{"formula": "Zr3RhSe", "sg": "Cmcm", "xc": "DFT-r2SCAN", "energy above hull [meV/atom]": 76, "cohesive energy [eV/atom]": 5.92, "states at Fermi level [per eV per atom]": 0.42, "unenhanced Sommerfeld coefficient [mJ/(mol K²)]": 4.95, "density [g/cm³]": 7.24}